potassium copper cobalt chloride (KCuCoCl5) (C2/c)
functional: r2SCAN+U+rVV10
nearest neighbours (Co–Cl): 2.26 Å
nearest neighbours (Cu–Cl): 2.27 Å
nearest neighbours (K–Cl): 3.11 Å

CSnZr2 MAX phase
functional: PBE
isotropic shear modulus: 80.8 GPa
isotropic Young's modulus: 201 GPa
isotropic Poisson's ratio: 0.240
elastic constant C11: 227 GPa
elastic constant C12: 63.2 GPa
elastic constant C13: 88.0 GPa
observed: Young's modulus = 178 GPa (211 MAX phase)

Ba12MoSn4P11 (P1)
functional: r2SCANh
energy of formation: -0.95 eV per atom

O6Sc2Te (P42/mnm), H_i defect
functional: r2SCAN with HSE06 band edges
emission width at 300 K (hole capture at charge -1): 0.69 eV

non-crystalline MgO/SrO-doped SiO2 (6 mol% MgO and 6 mol% SrO)
functional: a learned potential
density: 2.369 g/cm³
number density: 66.803 atoms/nm³
mean coordination of the cations: 4.178

zirconium nickel oxide (Zr3NiO) (Cmcm), (001) plane strained biaxially by +1%
functional: MACE-MPA-0 (machine-learned potential)
volume: 16.7 Å³ per atom

LiMn(AsO4)(CO3) (P21)
functional: r2SCAN+U
computed least direct gap: 2.15 eV

cesium indium thorium chloride (CsInThCl6) (P-31c)
functional: r2SCAN+rVV10
electrons per atom (filled shells, Cs 5p): 6.0
band centre from the valence band top (filled shells, Cs 5p): -6.94 eV
electrons per atom (filled shells, In 5s): 2.0
band centre from the valence band top (filled shells, In 5s): -1.49 eV
electrons per atom (filled shells, In 5p): 0.7
electrons per atom (filled shells, Th 6d): 2.0

La3CoInS7 (P63)
functional: r²SCAN
energy of formation: -1.80 eV per atom

silver gold antimonide (Ag6AuSb) (P-1)
functional: r²SCAN
electrons per atom (filled shells, Ag 4d): 9.9
band centre from the Fermi level (filled shells, Ag 4d): -4.77 eV
electrons per atom (filled shells, Au 5d): 9.8
band centre from the Fermi level (filled shells, Au 5d): -3.95 eV
electrons per atom (filled shells, Sb 5s): 1.8
band centre from the Fermi level (filled shells, Sb 5s): -9.41 eV

C7H6N4S (P-1)
functional: r2SCAN+rVV10
highest phonon frequency: 3137 cm-1
mean phonon frequency: 1037 cm-1
Debye temperature of the mean phonon frequency: 1990 K
widest phonon gap: 751 cm-1
zero point energy: 192.9 meV/atom
isochoric specific heat at 298 K: 1.05 J/(g K)

strontium aluminum antimonide (Sr3AlSb3) (Cmce), Sb_i defect, under the most favorable growth conditions for the defect
functional: r2SCAN+rVV10 with HSE06 band edges
formation energy with Fermi level in mid gap: 1.94 eV

La2Si2O7(011) covered by body-centered cubic W(110)
functional: r2SCAN+rVV10
remark: this method failed a lab check: work of separation
work of separation: 1.03 J/m²

ZnPb3S3Se (R3m), on the lattice of SnPb3S3Se
functional: MACE-MPA-0 (machine-learned potential)
lowest optical phonon at the zone centre (negative if imaginary): -35.35 cm⁻¹

strontium bismuth oxide (Sr2Bi2O7) (Imma), Bi_i defect
functional: r2SCAN with HSE06 band edges
remark: further charges may be stable
zero phonon line (electron capture at charge +5): 0.84 eV
relaxation energy (electron capture at charge +5): 0.29 eV
mean phonon energy (electron capture at charge +5): 57 meV
lower bound on the Huang Rhys factor (electron capture at charge +5): 5.1
classical barrier to nonradiative capture (electron capture at charge +5): 0.26 eV
emission peak if radiative (electron capture at charge +5): 0.55 eV

calcium carbide (CaC2) (I4/mmm), valence-band holes
functional: r2SCAN + SOC
Seebeck coefficient at 300 K (doping 1e+18 per cm³): 652 μV/K
Seebeck coefficient at 300 K (doping 1e+19 per cm³): 454 μV/K
Seebeck coefficient at 300 K (doping 1e+20 per cm³): 258 μV/K
Seebeck coefficient at 300 K (doping 1e+21 per cm³): 85 μV/K

intermetallic IrCuPt4 (I422)
functional: r²SCAN
density: 18.81 g/cm³
mean distance to the nearest neighbour: 2.563 Å
lattice constant a: 6.116 Å
lattice constant c: 4.889 Å
mean distance from the Pt site to its 15 nearest neighbours: 2.967 Å

intermetallic Zr4RhCu3 (R-3m), neutral V_Cu defect (next to 6 Cu and 8 Zr), supercell size: 32 atoms
functional: r²SCAN
mean outward shift of the defect site's first shell of neighbours: -0.001 Å
largest shift of a host atom: 0.100 Å

TlBi3Te2I6 (R-3m)
functional: r2SCAN+rVV10
net moment: 0.00 μB per atom

non-crystalline Al2O3-SiO2 (48.1 mol% Al2O3, balance SiO2)
functional: r2SCAN+rVV10
remark: a learned potential made the glass
density: 2.869 g/cm³
Young's modulus: 116 GPa
mean coordination of the cations: 4.34
mean bond length: 1.753 Å
formation energy: -3.09 eV/atom

lanthanum bismuth manganese oxide (LaBiMn2O6) (Pmc21)
functional: r2SCAN+U
site moments (Mn): 3.37 μB

palladium germanide (Pd5Ge) (C2/m)
functional: PBEsol
lowest optical phonon at the zone centre (negative if imaginary): 82.75 cm⁻¹

MoNaO7P2 (P21/c)
functional: r2SCAN+U
elastic constant (C44): 87.5 GPa
elastic constant (C55): 32.5 GPa
elastic constant (C66): 45.3 GPa
elastic constant (C15): -1.8 GPa
elastic constant (C25): -8.9 GPa
elastic constant (C35): -3.2 GPa

CF2Y2, (11-20)-cut slab, film thickness ~7 Å, plane indexed on the ordered lattice, Lu replacing the outermost Y atoms
functional: r²SCAN
electron affinity: 1.89 eV